Simulation summary

Q: What does rVV10 give for a two-dimensional crystal of ScOCl [Pmmn] (2 layers)?
A: The cleavage energy is 0.3 J m-2.

Q: What does r²SCAN+U give for V3O4 [P-1]?
A: The maximum atomic magnetic moment μ_max is 1.92 Bohr magnetons, the net magnetization is 0.00 T, the absolute spin polarisation at the Fermi level is 0.00 % and the energy of the lowest non-ferromagnetic order relative to the ferromagnetic state is -92 meV per magnetic atom.

Q: What does HSE06 give for AgZr2Se4 [Fd-3m]?
A: The calculated energy band gap is 0.0 eV.

Q: What does PBEsol give for CoCu6Al7 [P2/m] (+1.5% biaxial strain in the (001) plane) (remark: doubtful)?
A: The strain energy per atom is 1.803 meV/atom.